formula  space group  system  theory  remark  result
Ag1 Ga1 Hg2 S4  I-42m  -  PBEsol  -  bulk modulus 66 GPa
Ba2SrSn2Sb4  C2/m  -  r²SCAN+rVV10  -  shear modulus 13.1 GPa; Young's modulus 34.3 GPa; Poisson ratio 0.31; density 5.69 g/cm³; hydrostatic bulk modulus 27.4 GPa; universal anisotropy index 1.3
Au2SbSe  Cm  -  r2SCAN  -  density of states within about 0.4 eV of the Fermi level 0.368 states/eV per atom; highest zone-centre vibration of the computed cell 148.3 cm⁻¹
Mg1 O6 Ti2 V1  R3  -  r²SCAN with spin–orbit coupling  -  magnetic anisotropy constant -0.024 MJ/m³
Ag5 Ba2 In5  Pmmm  -  r2SCAN  -  resistivity times mean free path along worst axis 25.8 ×10⁻¹⁶ Ω m²
Ba1 Cu1 Sb1 Te3  P21/m  -  r²SCAN+rVV10  -  energy above hull 40 meV/atom; cohesive energy 3.52 eV/atom; density 6.05 g/cm³; formation energy with spin-orbit coupling -0.731 eV/atom
C14 FeBe2  -  -  r2SCAN  -  site moments (Fe) 2.39 μB
F8 In1 Pu2  Cm  -  r2SCAN  -  site moments (Pu) 4.02 μB
C9H14N2O2  P-1  -  r²SCAN+rVV10  -  mean electron mass 15.00 m_e
Ca2Bi2(PO4)3Cl  Cm  -  r2SCAN  -  volume 15.3 Å³/atom
Co1 F8 Y2  C2/m  -  r²SCAN+U  -  elastic constant (C44) 33.6 GPa; elastic constant (C55) 73.3 GPa; elastic constant (C66) 19.7 GPa; elastic constant (C15) -26.3 GPa; elastic constant (C25) 30.9 GPa; elastic constant (C35) 5.9 GPa
Sr2La4Bi3N2  I4/mmm  -  r²SCAN+rVV10  -  electrons per atom (filled shells, Bi 6p) 4.1; band centre from the Fermi level (filled shells, Bi 6p) -2.11 eV; electrons per atom (filled shells, N 2p) 4.0; band centre from the Fermi level (filled shells, N 2p) -2.53 eV
Al2 Au2 Y1  I4/mmm  -  PET-MAD-S 1.6 (machine-learned potential)  -  energy of formation -0.77 eV/atom
Al1 As2 O7 Rb1  P-1  -  r2SCAN  -  static permittivity 8.0
Bi1 Cr2 O6 Y1  R3  -  HSE06  -  sizes of the largest moments within atomic spheres (Cr) 2.42 μB
Co2 Fe2 Ga1  R-3m  -  PBEsol  -  density of states within about 0.2 eV of the Fermi level 0.574 states/eV per atom; spin polarisation near the Fermi level -25.04 %; largest spin moment on one atom 2.423 μB; magnetocrystalline anisotropy (positive for an easy axis) 0.100 meV/atom; magnetocrystalline anisotropy per volume (positive for an easy axis) 1.429 MJ/m³; orbital moment of the most magnetic element 0.053 μB
C5 Nb4 Ta1  I4/m  constrained to the Hf4TaC5 lattice  HSE06  -  theoretical band gap 0.00 eV
fcc Pr  -  -  r2SCAN  -  plasma frequency 5.02 eV; rms Fermi velocity 5.14 ×10⁵ m/s; resistivity times mean free path 10.2 ×10⁻¹⁶ Ω m²
As2 Rb2 Sr1 Yb1  P-4m2  -  r²SCAN+rVV10  -  energy above hull 53 meV/atom; cohesive energy 2.96 eV/atom; density 4.43 g/cm³; formation energy with spin-orbit coupling -0.953 eV/atom
B2 Co1 Nb1 Ni1  I-4m2  -  r2SCAN  -  width of hyperbolic range 0.00 eV; mean interband ε2 from 800 to 2500 nm 35
Ca1 H10 Sr4  R-3m  -  r2SCAN  -  electron density of states mass 1.2 m_e; effective density of conduction states at 300 K 3.4e+19 per cm³; distance to the next conduction band 0.38 eV; hole mass 0.40 m_e; hole density of states mass 0.39 m_e; effective density of valence states at 300 K 6.1e+18 per cm³
MnPd4Zn  C2/m  -  r2SCAN  -  resistivity times mean free path along worst axis 14.1 ×10⁻¹⁶ Ω m²
Ag1 Cu1 Sb1  I4/mmm  -  r2SCAN  -  electrons per atom (filled shells, Sb 5p) 3.8; band centre from the Fermi level (filled shells, Sb 5p) -3.41 eV
Br3 Cs1 Ni1  P63/mmc  -  HSE06  -  sizes of the largest moments within atomic spheres (Ni) 1.64 μB
Ga2 Ge1 Ta5  I4/mcm  -  r2SCAN  -  elastic constant (C11) 391 GPa; elastic constant (C12) 103 GPa; elastic constant (C13) 136 GPa; elastic constant (C33) 321 GPa; elastic constant (C44) 122 GPa; elastic constant (C66) 119 GPa
Mg2BrCl3  R-3m  Cl on Br's site, in the growth that favours it most  r²SCAN+rVV10 with HSE06 band edges  -  formation energy with Fermi level in mid gap 0.01 eV
Ir1 Ni2 Sn4  R-3m  -  r2SCAN  -  nearest neighbours (Ni–Sn) 2.57 Å; nearest neighbours (Ni–Ir) 2.64 Å; nearest neighbours (Ir–Sn) 2.70 Å
Ba1 P4 Re4 Y1  P4/mmm  at 3 gigapascals  MACE-MPA-0 (machine-learned potential)  -  volume 18.4 Å³/atom
amorphous In46Sn29Ga25 oxide  -  -  r²SCAN with HSE06's shift  a learned potential made the glass  refractive index at 633 nm 2.059
Hf1 O2  P42/nmc  +1.2% biaxial strain parallel to (100)  PBEsol  doubtful: two programs disagree under PBEsol  lowest optical phonon at the zone centre (negative if imaginary) -48.92 cm⁻¹
NiSeO4  Cmcm  at 300 K  r²SCAN+U  -  lattice thermal conductivity 11 W/(m K); isotopically pure lattice thermal conductivity 11 W/(m K); lattice thermal conductivity in 100 nm grains 7.1 W/(m K); lattice thermal diffusivity 4.2 mm²/s; isochoric heat capacity 2.57 MJ/(m³ K); heat capacity weighted anharmonic linewidth percent of frequency 1.6
Co1 Sn2 Y1  P-1  -  r2SCAN  -  states at the Fermi level per eV per atom of its element (Y 4d) 0.30; states at the Fermi level per eV per atom of its element (Co 3d) 0.45; states at the Fermi level per eV per atom of its element (Sn 5s) 0.016; states at the Fermi level per eV per atom of its element (Sn 5p) 0.17